Calculations on Zr6C4P (space group Cmcm) with r2SCAN yield a colour CIELAB (L*) of 72, a colour CIELAB (a*) of -1, a colour CIELAB (b*) of 0.00 and a colour CIELAB (C*) of 1.